Computed values

## GaFe$_{2}$Ce$_{6}$ (310) (space group C2/m)
r2SCAN results
remark: perhaps lowered by a distortion
surface energy: 0.97 J/m²

## Cs2PdAs2 (space group Cmcm), (130) surface
r2SCAN results
remark: may be polar
surface energy: 0.33 J/m²

## Sc3Hf2Sb3 (space group P63/mcm), (0001) surface
r2SCAN results
surface energy: 1.30 J/m²

## AlAg$_{2}$Zr$_{2}$ (312) (space group P4/mbm)
r2SCAN results
remark: perhaps lowered by a distortion
surface energy: 1.42 J/m²